Calculated properties

NiBiLaBaO<sub>6</sub> in P1 | r2SCAN+U | elastic constant (C45) -2.5 GPa | elastic constant (C46) 2.6 GPa | elastic constant (C56) -1.2 GPa
Zn-Ga-Al compound ZnGa<sub>8</sub>Al<sub>2</sub> in C2/m | r2SCAN meta-GGA | elastic constant (C46) 6.2 GPa
Y-Ni-Rh-Al compound Y<sub>2</sub>NiRhAl in Imm2 | r2SCAN meta-GGA | elastic constant (C44) 17.9 GPa | elastic constant (C55) 49.7 GPa | elastic constant (C66) 32.4 GPa
Sr<sub>2</sub>MgHfS<sub>5</sub> (strontium magnesium hafnium sulfide) in Cmc2<sub>1</sub> | r2SCAN meta-GGA | elastic constant (C44) 28.0 GPa | elastic constant (C55) 23.7 GPa | elastic constant (C66) 32.2 GPa
Nb-Rh-Pt compound Nb<sub>4</sub>Rh<sub>3</sub>Pt<sub>2</sub> in C2/m | r2SCAN meta-GGA | elastic constant (C11) 381 GPa | elastic constant (C12) 182 GPa | elastic constant (C13) 166 GPa | elastic constant (C22) 311 GPa | elastic constant (C23) 226 GPa | elastic constant (C33) 326 GPa
Fe<sub>2</sub>Co<sub>3</sub>Ge (iron cobalt germanide) in P-3m1 | r2SCAN meta-GGA | elastic constant (C11) 376 GPa | elastic constant (C12) 135 GPa | elastic constant (C13) 112 GPa | elastic constant (C33) 384 GPa | elastic constant (C44) 94.9 GPa | elastic constant (C14) -32.7 GPa
La-Y-Zr compound La<sub>14</sub>YZr in P4/mmm | r2SCAN meta-GGA | elastic constant (C11) 43.6 GPa | elastic constant (C12) 10.4 GPa | elastic constant (C13) 21.8 GPa | elastic constant (C33) 32.2 GPa | elastic constant (C44) 16.8 GPa | elastic constant (C66) 7.0 GPa
La<sub>4</sub>CBi<sub>2</sub> in I4/mmm | r2SCAN+rVV10 | elastic constant (C11) 114 GPa | elastic constant (C12) 20.9 GPa | elastic constant (C13) 29.6 GPa | elastic constant (C33) 119 GPa | elastic constant (C44) 10.1 GPa | elastic constant (C66) 29.2 GPa
ZrCo<sub>5</sub>P<sub>2</sub> (zirconium cobalt phosphide) in Immm | r2SCAN meta-GGA | elastic constant (C11) 353 GPa | elastic constant (C12) 121 GPa | elastic constant (C13) 168 GPa | elastic constant (C22) 454 GPa | elastic constant (C23) 110 GPa | elastic constant (C33) 356 GPa
ScZr<sub>2</sub>Sb (scandium zirconium antimonide) in Cmcm | r2SCAN meta-GGA | elastic constant (C11) 115 GPa | elastic constant (C12) 53.1 GPa | elastic constant (C13) 73.7 GPa | elastic constant (C22) 181 GPa | elastic constant (C23) 55.0 GPa | elastic constant (C33) 119 GPa
Sr<sub>2</sub>GaBiSb (strontium gallium bismuth antimonide) in Pmmn | r2SCAN+rVV10 | elastic constant (C44) 23.6 GPa | elastic constant (C55) 17.7 GPa | elastic constant (C66) 13.1 GPa
double perovskite RuHoBa<sub>2</sub>O<sub>6</sub> | r2SCAN meta-GGA | elastic constant (C11) 310 GPa | elastic constant (C12) 74.3 GPa | elastic constant (C44) 71.5 GPa